Calculated properties

r²SCAN run on CaBiS2Br (space group C2/m), (010) in-plane biaxial strain of +3% finished: longest Br–X distance (X = first-shell neighbor) = 2.863 angstrom, relative change in the (010) interplanar spacing = -1.188 %
HSE06 run on (11-20)-oriented AgGaTe2 surface (space group R3m), 4.4-Å-thick slab finished: surface IP = 6.07 eV